Computed values

CaPbHfZrO6 (Cm); SevenNet-l3i5 (machine-learned potential); conventional cell volume 277.1 Å³; number of formula units Z 2
Sc-W-Mo compound ScW2Mo (P4/nmm, No. 129); DFT (PBEsol); cell volume V (Z = 2) 137.8 Å³; volume per atom 17.22 Å³
ordered Cs0.25K0.75F (Pm-3m, No. 221); PET-MAD-S 1.6 (machine-learned potential); unit cell volume (8 atoms) 171.1 Å³; volume per atom 21.39 Å³
HfZrTiNi4As3P (Pm, No. 6); DFT (PBEsol); unit cell volume 162.8 Å³; number of atoms in the cell 11; volume per atom 14.80 Å³
strontium protactinium oxide Sr2Pa2O7 (Fd-3m, No. 227); r2SCAN+rVV10; unit cell volume (88 atoms) 1446 Å³
hafnium tantalum molybdenum germanide HfTaMo2Ge2 (P4mm, No. 99); LAK; unit cell volume 103.8 Å³; number of atoms in the cell 6; volume per atom 17.30 Å³
ordered Mo0.5W0.5N (P-3m1, No. 164); PET-OMAD-S (machine-learned potential); conventional cell volume (4 atoms) 39.54 Å³
1T-titanium diselenide; BLYP (remark: it relaxed far from the starting structure); volume of the unit cell 129.0 Å³; number of formula units Z 1
cadmium aluminum chloride CdAl2Cl8 (Pc, No. 7); r2SCAN+rVV10; unit cell volume 577.5 Å³; number of formula units Z 2
Rh-Sn compound RhSn4 (P4/nbm, No. 125); DFT (r2SCAN); conventional cell volume 232.0 Å³; number of atoms in the cell 10; volume per atom 23.20 Å³
YZr8 (P6/mmm); MACE-MPA-0 (machine-learned potential); unit cell volume (Z = 1) 214.3 Å³
Cu2VO3(PO4) (P-1); r2SCAN+U+rVV10; volume of the conventional unit cell (Z = 2) 261.8 Å³; volume per atom 11.90 Å³